Calculated properties

MACE-MPA-0 (machine-learned potential) gives monoclinic Zn<sub>2</sub>Sn<sub>2</sub>Se<sub>3</sub>Te (space group Cm) a volume of the conventional unit cell of 485.1 Å³, a number of formula units Z of 2 and a volume per atom of 30.32 Å³.
r2SCAN+U predicts that triclinic manganese iron oxide (Mn<sub>2</sub>FeO<sub>6</sub>) (space group P1) has a volume of the conventional unit cell (18 atoms) of 178.7 Å³.